Sr2IrPt3In4 (space group P-4m2); GAM; volume of the conventional unit cell: 248.4 Å³; number of atoms in the cell: 10; volume per atom: 24.84 Å³
MgBeZnTe3 (space group Imm2); HSE06; unit cell volume: 337.5 Å³; number of atoms in the cell: 12; volume per atom: 28.13 Å³
V6MoMn (space group P4/mmm); r²SCAN; volume of the conventional unit cell (Z = 1): 106.6 Å³
KAgTe (space group P-6m2); LDA; conventional cell volume (3 atoms): 88.47 Å³
TiMo6 (space group Fmmm); PET-OMat-S (machine-learned potential); volume of the unit cell (Z = 4): 443.3 Å³
LiCu3TiS4 (space group P-43m); revPBE+D3; volume of the conventional unit cell: 153.4 Å³; number of formula units Z: 1
Ni4CuAl5 (space group P4/m); PBEsol; conventional cell volume (10 atoms): 119.4 Å³; volume per atom: 11.94 Å³
Ba2TiPbO6 (space group Amm2); r²SCAN; conventional cell volume (Z = 2): 291.9 Å³
BaTiSe2H2 (space group Pmm2); PET-OMat-S (machine-learned potential); unit cell volume (Z = 1): 104.1 Å³
B27 TiSi; r²SCAN; unit cell volume (8 atoms): 117.9 Å³; volume per atom: 14.74 Å³
magnesite (MgCO3) (space group R-3c); PET-MAD (a learned potential that was trained on r2SCAN), at its own relaxed structure and not DFT's; conventional cell volume (hexagonal axes): 278.4 Å³; number of atoms in the cell: 30
KLaNb2O6 (space group I-42m); LDA; volume of the unit cell: 247.7 Å³; number of atoms in the cell: 20
V3CoGaN (space group P2_13); r²SCAN; unit cell volume: 268.8 Å³; number of atoms in the cell: 24; volume per atom: 11.20 Å³
V2O5 (space group Fdd2); r²SCAN; volume of the unit cell (Z = 8): 1073 Å³
L10 PdFe (space group P4/mmm); EAM (force field) (remark: not the ground state); conventional cell volume (Z = 1): 26.73 Å³; volume per atom: 13.36 Å³
Ba6NiCu (space group P-31c); PBEsol; unit cell volume: 733.8 Å³; number of formula units Z: 2